Calculated properties

| crystal | space group | method | remark | result |
|---|---|---|---|---|
| tetragonal Co2CsS2 | I4/mmm | r²SCAN | the magnetic order is undecided | net magnetic moment 0.00 μB per formula unit |
| tetragonal MoHfSi | P4/nmm | r²SCAN | - | net magnetic moment 0.00 μB/formula unit |
| Lu2GdNi6Al9 | P6/mmm | PBE+U | another spin order may be lower | total magnetic moment 7.2 μB/formula unit |
| orthorhombic Be2CdS3 | Cmc21 | HSE | - | magnetic moment per formula unit 0.00 μB |
| rhombohedral Be2Mg5B12 | R-3m | GGA-PBE | - | magnetic moment 0.00 μB per formula unit |
| monoclinic BeZnSi2N4 | Pc | HSE | - | total magnetic moment 0.00 μB per formula unit |
| tetragonal Au2Ba2Ge15 | I-4 | r²SCAN | - | total spin moment 0.00 μB/formula unit |
| tetragonal InPt6Co | P4/mmm | r²SCAN | not the ground state | magnetic moment 3.34 μB/formula unit |
| orthorhombic PtNa2Ge | Cmcm | r²SCAN | - | net moment 0.00 μB/formula unit |
| orthorhombic MoTiCrO6 | Cmmm | r2SCAN+U | - | total magnetic moment per formula unit 4.00 μB |
| cubic Ni6Pr12Sb | Im-3 | r2SCAN+rVV10 | 4f moments left out | net moment 0.00 μB/formula unit |
| tetragonal Pd2CaSi2 | I4/mmm | r²SCAN | - | total spin moment 0.00 μB per formula unit |